DFT results

With r2SCAN meta-GGA, we obtain for TlY4N3 (P63/mmc) a total magnetic moment of 0.00 μB per formula unit.
With r2SCAN+D4, we obtain for GaAlF4 (P21/m) a total magnetic moment of 0.00 μB per formula unit.
Calculations on tetragonal thallium telluride TlTe3 (P4/mbm) with r2SCAN+rVV10 yield a total magnetic moment of 0.00 μB per formula unit.
With r2SCAN+rVV10, we obtain for monoclinic Pt4CuAg3 intermetallic (P2/m) a total magnetic moment of 0.00 μB per formula unit.
With r2SCAN meta-GGA, we obtain for cubic silver manganese fluoride AgMnF3 (Pm-3m) (remark: not the ground state) a total magnetic moment of 0.00 μB per formula unit.
Calculations on orthorhombic cesium rubidium iron oxide CsRb3Fe2O4 (Amm2) with BEEF-vdW (remark: another spin order may be lower) yield a total magnetic moment of 7.99 μB per formula unit.
With r2SCAN+rVV10, we obtain for monoclinic Ge2Te3 (C2) a total magnetic moment of 0.00 μB per formula unit.
With r2SCAN meta-GGA, we obtain for η-Fe5Si3 (remark: other calculations of this phase find no net moment) a total magnetic moment of 9.34 μB per formula unit.
Calculations on rhombohedral La2ScAl3 intermetallic (R-3m) with r2SCAN meta-GGA yield a total magnetic moment of 0.00 μB per formula unit.
Calculations on PbTiCl6 (Pmma) with HSE06 hybrid DFT (remark: another spin order may be lower) yield a total magnetic moment of 0.62 μB per formula unit.
Calculations on Hf3W6Si10O35 (C2) with r2SCAN+U (remark: the magnetic order is undecided) yield a total magnetic moment of 6.00 μB per formula unit.
With r2SCAN meta-GGA, we obtain for cubic MgPt2Al intermetallic (Fm-3m) a total magnetic moment of 0.00 μB per formula unit.
With HSE06 hybrid DFT, we obtain for kesterite silver zinc tin sulfide a total magnetic moment of 0.00 μB per formula unit.
Calculations on tetragonal yttrium manganese oxide Y3MnO (P4/mbm) with DFT (PBEsol) (remark: another spin order may be lower) yield a total magnetic moment of 2.58 μB per formula unit.
Calculations on orthorhombic lanthanum yttrium tin silicide La2Y2Sn3Si (Amm2) with r2SCAN meta-GGA yield a total magnetic moment of 0.00 μB per formula unit.
Calculations on rhombohedral Mn2Bi3 intermetallic (R-3c) with HSE06 hybrid DFT yield a total magnetic moment of 7.48 μB per formula unit.
With r2SCAN+rVV10, we obtain for orthorhombic sodium iron tungsten oxide NaFeWO5 (P212121) a total magnetic moment of 0.00 μB per formula unit.
Calculations on Pu2Br4F (R-3m) with r2SCAN+rVV10 yield a total magnetic moment of 11.00 μB per formula unit.
With r2SCAN+rVV10, we obtain for NaCl-type barium telluride a total magnetic moment of 0.00 μB per formula unit.
With r2SCAN+D4, we obtain for cubic barium ytterbium tantalum oxide Ba2YbTaO6 (Fm-3m) a total magnetic moment of 1.0 μB per formula unit.
With r2SCAN meta-GGA, we obtain for monoclinic rubidium thorium oxide Rb4ThO4 (C2/m) a total magnetic moment of 0.00 μB per formula unit.
With HSE06 hybrid DFT, we obtain for cubic perovskite SRO a total magnetic moment of 2.00 μB per formula unit.
With r2SCAN meta-GGA, we obtain for orthorhombic barium zirconium oxide BaZrO2 (Pma2) a total magnetic moment of 0.00 μB per formula unit.
Calculations on tetragonal sodium manganese niobium oxide NaMnNbO4 (P4322) with r2SCAN meta-GGA yield a total magnetic moment of 0.00 μB per formula unit.